Simulation summary

1. monoclinic Hf₃Sn₂O₈ (No. 7): r²SCAN volume of the unit cell 365.0 Å³, number of formula units Z 2
2. orthorhombic Li₂Hg₈In₃ (No. 65): r²SCAN volume of the unit cell 636.2 Å³, number of atoms in the cell 26
3. ScFe2 (Fd-3m): r²SCAN unit-cell volume 347.8 Å³, number of formula units Z 8
4. rhombohedral Y₂Ga₂Se (No. 166): r²SCAN volume of the unit cell (hexagonal axes, 15 atoms) 334.5 Å³, volume per atom 22.30 Å³
5. tetragonal BeLi₂Br₄ (No. 121): M06-SX volume of the conventional unit cell 358.3 Å³, number of formula units Z 2
6. orthorhombic LiTa₂W₂B₅ (No. 63): GGA-PBE cell volume V 423.6 Å³, number of atoms in the cell 40
7. monoclinic YSc₃AlN₅ (No. 8): PET-OMAD-S (machine-learned potential) unit-cell volume (20 atoms) 225.8 Å³, volume per atom 11.29 Å³
8. monoclinic Ba₃STeSe (No. 10): SevenNet-0 (machine-learned potential) unit cell volume (12 atoms) 455.7 Å³, volume per atom 37.97 Å³
9. Si7C3Ge4 (R3m): GGA-PBE unit cell volume (hexagonal axes, Z = 3) 691.8 Å³
10. monoclinic RaSiI₆ (No. 15): r2SCAN+rVV10 unit cell volume (32 atoms) 1195 Å³
11. tetragonal Cs₄Co₃O₈ (No. 81): r2SCAN+U volume of the unit cell (15 atoms) 299.7 Å³
12. CaC2-type barium acetylide: PBE+D3 cell volume V (6 atoms) 136.1 Å³
13. trigonal TiVS₂ (No. 164): r²SCAN cell volume V (Z = 1) 62.60 Å³
14. orthorhombic BaPd₃Ge (No. 74): r2SCAN+rVV10 unit-cell volume 428.7 Å³, number of atoms in the cell 20
15. PbPdP2O7 (Pnma): r²SCAN volume of the unit cell 598.8 Å³, number of formula units Z 4, volume per atom 13.61 Å³
16. orthorhombic BaIn₂Bi (No. 63): r2SCAN+rVV10 volume of the conventional unit cell (16 atoms) 541.6 Å³, volume per atom 33.85 Å³
17. TiW5 (Cmmm): r²SCAN cell volume 190.0 Å³, number of atoms in the cell 12
18. monoclinic VNb₂TaO₈ (No. 10): GGA-PBE unit cell volume (Z = 1) 140.5 Å³
19. Na2CdSnS4 (I-4): r²SCAN volume of the conventional unit cell (16 atoms) 426.2 Å³
20. rhombohedral HfPd₃ (No. 166): GGA-PBEsol conventional cell volume (hexagonal axes) 557.6 Å³, number of formula units Z 9, volume per atom 15.49 Å³
21. orthorhombic Ti₂TaB₄ (No. 25): r²SCAN unit cell volume 68.81 Å³, number of formula units Z 1
22. triclinic HgIn₂Te₃Se (No. 1): r2SCAN+rVV10 unit cell volume 234.7 Å³, number of formula units Z 1
23. cubic Mg₃TiPd₂ (No. 227): r²SCAN volume of the conventional unit cell (96 atoms) 1733 Å³
24. trigonal SrSnWO₆ (No. 149): MS-PBEl unit cell volume 135.6 Å³, number of atoms in the cell 9